Computed values

Pb2ZnTe3 (No. 71) by SevenNet-0 (machine-learned potential) => cell volume V 378.7 Å³, number of formula units Z 2, volume per atom 31.55 Å³
Ru3P4 (No. 55) by r2SCAN+rVV10 => volume of the unit cell (Z = 2) 203.7 Å³, volume per atom 14.55 Å³
BaNi2F6 (P-31m) by r2SCAN+U => unit cell volume (Z = 1) 136.7 Å³, volume per atom 15.19 Å³
HfW2CN2 (No. 156) by revTPSS => volume of the conventional unit cell (6 atoms) 64.48 Å³
Mn2SSe (No. 187) by SevenNet-l3i5 (machine-learned potential) (remark: doubtful: it relaxed to a cell whose proportions differ from the given one's by over 8%) => unit cell volume 72.17 Å³, number of atoms in the cell 4, volume per atom 18.04 Å³
TiMoCN (No. 156) by MACE-MPA-0 (machine-learned potential) => volume of the unit cell 40.66 Å³, number of formula units Z 1
Sr2LaTaN4 (No. 12) by PBEsol => unit-cell volume (Z = 2) 247.6 Å³
TaNbW2SSe7 (No. 6) by GFN1-xTB (tight binding) => volume of the unit cell (12 atoms) 218.5 Å³
pyrochlore La2Hf2O7 (Fd-3m) by PBEsol => volume of the unit cell (88 atoms) 1220 Å³, volume per atom 13.87 Å³
PtSe (No. 84) by r2SCAN => unit cell volume 317.8 Å³, number of formula units Z 8, volume per atom 19.86 Å³
B2AlAs3 (Imm2) by vdW-DF => unit cell volume (Z = 2) 212.8 Å³, volume per atom 17.73 Å³
TaNb2O5 (R-3m) by r2SCAN => cell volume (hexagonal axes) 297.1 Å³, number of atoms in the cell 24
Bi2Te3 (No. 12) by PET-OMat-S+D3(BJ) (machine-learned potential) => unit-cell volume 338.4 Å³, number of atoms in the cell 10
VO2F (P31) by r2SCAN => unit-cell volume (24 atoms) 293.5 Å³
BaV2O6·H2O (P212121) by LDA => cell volume 606.7 Å³, number of atoms in the cell 48
TaAu3Zn2 (No. 123) by OFR2 => conventional cell volume (Z = 1) 95.76 Å³